DFT results

Task: estimate the MACE-MPA-0 (machine-learned potential) result for alpha-quartz GeO2 [P3221].
Answer: volume of the unit cell (9 atoms) 129.3 Å³

Task: estimate the HISS result for TaScBa<sub>2</sub>O<sub>6</sub> [P4/mmm].
Answer: unit-cell volume (Z = 1) 138.1 Å³

Task: estimate the r2SCAN result for CuPt<sub>4</sub>Pd [P4/mmm].
Answer: unit cell volume 87.66 Å³ and number of formula units Z 1

Task: estimate the vdW-DF-cx result for Gd<sub>2</sub>Ba<sub>3</sub>P<sub>4</sub>S<sub>16</sub> [Pbcn].
Answer: unit cell volume (Z = 4) 2433 Å³

Task: estimate the HSE06 result for Li<sub>2</sub>ZnC<sub>2</sub>O<sub>6</sub> [P1].
Answer: unit cell volume 117.8 Å³, number of formula units Z 1 and volume per atom 10.71 Å³

Q: What does PBE give for SnCu<sub>2</sub>Tl<sub>2</sub>S<sub>4</sub> [Ibam]?
A: The unit cell volume (Z = 4) is 856.1 Å³.

Q: What does r2SCAN give for Mg2MnWN4 [P-1]?
A: The volume of the unit cell is 152.2 Å³ and the number of formula units Z is 2.

Task: estimate the rev-vdW-DF2 result for PtSn<sub>4</sub>S<sub>10</sub> [C2/m].
Answer: unit-cell volume 666.5 Å³, number of atoms in the cell 30 and volume per atom 22.22 Å³

Q: What does r2SCAN give for Nb2C [Pnma]?
A: The unit cell volume is 168.8 Å³, the number of atoms in the cell is 12 and the volume per atom is 14.07 Å³.

Q: What does r2SCAN+rVV10 give for ordered BaTe<sub>0.25</sub>Se<sub>0.25</sub>S<sub>0.5</sub> [P2/m]?
A: The cell volume is 287.8 Å³ and the number of atoms in the cell is 8.

Task: estimate the r2SCAN result for cubic double perovskite barium iron molybdenum oxide.
Answer: volume of the conventional unit cell 525.4 Å³ and number of formula units Z 4

Q: What does PBE give for InAlAsSb [R3m]?
A: The cell volume V (hexagonal axes) is 286.5 Å³, the number of atoms in the cell is 12 and the volume per atom is 23.88 Å³.

Task: estimate the GFN1-xTB (tight binding) result for dibismuth tritelluride (Bi<sub>2</sub>Te<sub>3</sub>) [P-3m1].
Answer: volume of the conventional unit cell 150.6 Å³ and number of formula units Z 1

Task: estimate the r2SCAN+rVV10 result for ordered Sr<sub>0.5</sub>Ca<sub>0.5</sub>O<sub>2</sub> [C2/m].
Answer: volume of the conventional unit cell (12 atoms) 161.3 Å³ and volume per atom 13.44 Å³

Task: estimate the r2SCAN+rVV10 result for AgI2 [P-3m1].
Answer: unit cell volume (3 atoms) 94.23 Å³ and volume per atom 31.41 Å³

Q: What does rev-vdW-DF2 give for BiTe<sub>2</sub> [R-3m]?
A: The volume of the unit cell (hexagonal axes, 9 atoms) is 303.0 Å³.